DFT results

We ran DFT (LDA) on lead substituting for titanium (Pb_{Ti}) (14-fold site) in Ti4GeN2 (Cmcm) (1 in 24) (remark: doubtful: it includes the strain energy of another functional's geometry) and found that its substitution energy is 4.91 eV. When barium substituting for cesium (Ba_{Cs}) in CsAgCl3 (I4/mmm) (1 in 6) is calculated with MACE-MPA-0 (machine-learned potential), the substitution energy is -2.80 eV.